Task: estimate the DFT (r2SCAN) result for RbK2Zn2F7 (space group I4/mmm) (at 300 K).
Answer: frequency below which heat is carried (50%) 55 cm-1 and frequency below which heat is carried (90%) 224 cm-1

Task: estimate the DFT (r2SCAN) result for PdCrO₄ (space group Cmmm) (at 300 K).
Answer: frequency below which heat is carried (50%) 129 cm-1 and frequency below which heat is carried (90%) 265 cm-1

Q: What does DFT (r2SCAN) give for CuPt-ordered GaAlAs₂ (space group R3m) (at 300 K)?
A: The frequency below which heat is carried (50%) is 65 cm-1 and the frequency below which heat is carried (90%) is 122 cm-1.

Task: estimate the r²SCAN+rVV10 result for Cs2Pd3S4 (space group Fmmm) (at 600 K).
Answer: frequency below which heat is carried (50%) 63 cm-1 and frequency below which heat is carried (90%) 140 cm-1

Q: What does r²SCAN+U give for FeCrV₄O₁₂ (space group C2) (at 300 K)?
A: The frequency below which heat is carried (50%) is 56 cm-1 and the frequency below which heat is carried (90%) is 144 cm-1.

Q: What does r²SCAN+rVV10 give for Ni(SCN)₂ (space group C2/m) (at 300 K)?
A: The frequency below which heat is carried (50%) is 65 cm-1 and the frequency below which heat is carried (90%) is 139 cm-1.

Task: estimate the r²SCAN+rVV10 result for MgCd₃Te₄ (space group Amm2) (at 300 K).
Answer: frequency below which heat is carried (50%) 23 cm-1 and frequency below which heat is carried (90%) 55 cm-1

Q: What does DFT (r2SCAN) give for CsIn₅S₈ (space group C2/m) (at 300 K)?
A: The frequency below which heat is carried (50%) is 51 cm-1 and the frequency below which heat is carried (90%) is 199 cm-1.